Al4 As4 S1 Zn1 in R3m, #160, temperature: 300
functional: HSE
BTE-predicted c-direction phonon thermal conductivity κ_ph at 300 K in HSE06: 17.86 W/m-K